With r2SCAN+U and HSE06, we obtain for Sr₂Ni(SeO₃)₂Cl₂ (No. 14) a static dielectric constant of 10.4.

Calculations on Ca₂Cr₃O₈ (No. 2) with r2SCAN+U yield a mean phonon frequency (Ca) of 227 cm-1, a mean phonon frequency (Cr) of 326 cm-1 and a mean phonon frequency (O) of 450 cm-1.

With hybrid DFT (HSE06), we obtain for NaCl-type TmBi a undoped Seebeck coefficient (300 K) of -5 μV/K, a undoped Seebeck coefficient (600 K) of -11 μV/K and a undoped Seebeck coefficient (900 K) of -15 μV/K.

With PET-OMAD-S (machine-learned potential), we obtain for Al₈GaSi (No. 1) (remark: doubtful; without LO-TO splitting) a highest zone-center phonon of 319 cm-1.

With r2SCAN+rVV10, we obtain for La₆Sn₂SbSe₃ (No. 12) a states at the Fermi level per eV per atom of its element (La 5d) of 0.34, a states at the Fermi level per eV per atom of its element (La 4f) of 0.055, a states at the Fermi level per eV per atom of its element (Sn 5s) of 0.001, a states at the Fermi level per eV per atom of its element (Sn 5p) of 0.18, a states at the Fermi level per eV per atom of its element (Sb 5s) of 0.001 and a states at the Fermi level per eV per atom of its element (Sb 5p) of 0.065.

Calculations on CdMnGe (No. 129) (at the lattice parameters of CdMnSi) with DFT (r2SCAN) yield a mean distance to the nearest neighbour of 2.555 Å and a mean distance from the Ge site to its 9 nearest neighbours of 2.654 Å.

With r2SCAN+rVV10 with HSE06 band edges, we obtain for a substitutional C impurity at the Bi site in antiperovskite Sr₃BiN (under the most favorable growth conditions for the defect) a formation energy with Fermi level in mid gap of 3.77 eV.

Calculations on SnZnHg2S4 (P-42m) with hybrid DFT (HSE06) yield an electron effective mass of 0.40 m_e.

With DFT (r2SCAN), we obtain for Sc₆Ni₂Au (No. 71) a volume of 19.5 Å³/atom.

Calculations on La2CoN2 (I4/mmm) with DFT (r2SCAN) yield a mean Bader charge (La) of 1.65 e, a mean Bader charge (Co) of 0.04 e and a mean Bader charge (N) of -1.67 e.

Calculations on LiIn₃GaP₃TeS (No. 5) with r2SCAN+rVV10 yield a theoretical band gap of 0.70 eV.

Calculations on HfTiCu (No. 129) with hybrid DFT (HSE06) (remark: without LO-TO splitting) yield a highest zone-center phonon of 306 cm-1.